With RS-DDH, we obtain for TaLaBa<sub>2</sub>O<sub>6</sub> in R-3, rhombohedral (+1.5% [1-100] uniaxial strain) (remark: doubtful: the cells may differ in a second way, such as a distortion that only some of them made, so their differences needn't come from the stated change) a calculated E<sub>g</sub> of 5.51 eV.
Calculations on Ni<sub>2</sub>Ti<sub>2</sub>GeSb in I-42d, tetragonal with HSE06 yield a calculated E<sub>g</sub> of 0.00 eV.
Calculations on skutterudite Ir<sub>2</sub>Sn<sub>3</sub>Te<sub>3</sub> with HSE06 yield a calculated E<sub>g</sub> of 1.14 eV.
Calculations on Ru<sub>2</sub>YbP<sub>2</sub> in I4/mmm, tetragonal with HSE06 yield a calculated E<sub>g</sub> of 0.00 eV.
Calculations on Cs<sub>4</sub>HClF<sub>2</sub> in P2/m, monoclinic with r²SCAN+rVV10 yield a calculated E<sub>g</sub> of 3.55 eV.
Calculations on GdPdSb in P63mc with r2SCAN yield a calculated E<sub>g</sub> of 0.00 eV.
Calculations on Ta2IrAl3 in P63/mmc (at 16 GPa) with HSE06 yield a calculated E<sub>g</sub> of 0.00 eV.
Calculations on GaBaN in P4/nmm, tetragonal with TASK yield a calculated E<sub>g</sub> of 0.00 eV.
Calculations on SnFeMnV in F-43m, cubic with HSE06 (remark: doubtful) yield a calculated E<sub>g</sub> of 0.90 eV.
Calculations on Co<sub>3</sub>HfB in Pm-3m, cubic with LDA yield a calculated E<sub>g</sub> of 0.00 eV.
Calculations on Sn<sub>3</sub>InTe<sub>4</sub> in P4/mmm, tetragonal with r²SCAN+rVV10 yield a calculated E<sub>g</sub> of 0.00 eV.
Calculations on C<sub>12</sub>H<sub>10</sub>Cl<sub>2</sub>HgN<sub>2</sub>O<sub>4</sub> in P-1, triclinic with r2SCAN yield a calculated E<sub>g</sub> of 2.48 eV.
With HSE06, we obtain for ZrPdSn in F-43m a calculated E<sub>g</sub> of 0.66 eV.
With HSE06, we obtain for Cu2PtSn in Pmmn a calculated E<sub>g</sub> of 0.00 eV.
With r²SCANh, we obtain for In5GaP5As in P3m1 a calculated E<sub>g</sub> of 1.07 eV.
Calculations on RuFeCrSi in F-43m, cubic with HSE06 (remark: HSE06's gap comes out well under the semilocal one, so its electrons may have settled in another state) yield a calculated E<sub>g</sub> of 0.00 eV.
With GW (G₀W₀@PBE), we obtain for HgYCsBr<sub>6</sub> in P312, trigonal (2 GPa) a calculated E<sub>g</sub> of 3.53 eV.
With HSE06, we obtain for the potassium lead tin antimonide K2PbSnSb2 in P3m1 a calculated E<sub>g</sub> of 0.50 eV.
Calculations on the (11-20) surface of Nb4Rh in R-3m (9.1 Å film) with HSE06 yield a calculated E<sub>g</sub> of 0.00 eV.
Calculations on AlIn<sub>4</sub>N<sub>5</sub> in Imm2, orthorhombic with rev-vdW-DF2 (remark: doubtful: the gap is so narrow that the bands may be crossed or inverted) yield a calculated E<sub>g</sub> of 0.06 eV.
Calculations on Li<sub>4</sub>Cs<sub>2</sub>BrCl<sub>5</sub> in I-42m, tetragonal with r2SCAN yield a calculated E<sub>g</sub> of 6.11 eV.
Calculations on Mo<sub>3</sub>Hf<sub>2</sub>Si in P6<sub>3</sub>/mmc, hexagonal with r2SCAN yield a calculated E<sub>g</sub> of 0.00 eV.
With r2SCAN, we obtain for AuCoCa<sub>2</sub>N in P4/mmm, tetragonal a calculated E<sub>g</sub> of 0.00 eV.
Calculations on LuIn3GaN5 in R3m with r²SCAN+rVV10 yield a calculated E<sub>g</sub> of 0.61 eV.
Calculations on IrLiS<sub>2</sub> in P-3m1, trigonal with TPSSh yield a calculated E<sub>g</sub> of 1.90 eV.
With PBEsol, we obtain for IrTi<sub>3</sub>Nb<sub>2</sub> in R-3m, rhombohedral a calculated E<sub>g</sub> of 0.00 eV.
Calculations on BiInAu<sub>2</sub>Ba in I-4m2, tetragonal with HSE06 yield a calculated E<sub>g</sub> of 0.00 eV.
With HSE06, we obtain for Os<sub>2</sub>Hg<sub>2</sub>O<sub>7</sub> in Fd-3m, cubic a calculated E<sub>g</sub> of 0.80 eV.
With HSE06, we obtain for ZnLaCsTe<sub>3</sub> in Cmcm, orthorhombic a calculated E<sub>g</sub> of 2.32 eV. In experiments on it, the band gap is 2.12 eV (orthorhombic, approximate).
With r²SCAN+U, we obtain for BaMn(PO4)2 in C2/m a calculated E<sub>g</sub> of 2.20 eV.
Calculations on NbCuTe<sub>2</sub> in P2<sub>1</sub>/m, monoclinic with HSE06 yield a calculated E<sub>g</sub> of 0.00 eV.
Calculations on ZrO<sub>2</sub> in C2/m, monoclinic with HSE06 yield a calculated E<sub>g</sub> of 6.08 eV. Measurements on ZrO2 (phase not stated) find a band gap of 5.8 eV (indirect).